DFT results

DFT (r2SCAN) run on GaAg2La2 (C2/m, no. 12) finished: unit-cell volume = 521.2 Å³, number of atoms in the cell = 20
DFT-PBEsol run on anticotunnite dimagnesium silicide finished: unit-cell volume = 232.9 Å³, number of formula units Z = 4
AM05 run on stishovite (silicon(IV) oxide) finished: volume of the unit cell = 47.18 Å³, number of formula units Z = 2
BEEF-vdW run on WNbC (P3m1, no. 156) finished: unit cell volume (3 atoms) = 39.99 Å³